First-principles data

Y4Cu2AuZn (R-3m) by DFT (r2SCAN) → energy above hull 22 meV/atom, cohesive energy 4.08 eV/atom, states at Fermi level 0.58 per eV per atom, unenhanced Sommerfeld coefficient 11.04 mJ/(mol K²), density 7.08 g/cm³, formation energy with spin-orbit coupling -0.448 eV/atom
Y6CoAs2 (Imm2) by DFT (r2SCAN) → energy above hull 87 meV/atom, cohesive energy 4.66 eV/atom, states at Fermi level 0.45 per eV per atom, unenhanced Sommerfeld coefficient 9.45 mJ/(mol K²), density 5.53 g/cm³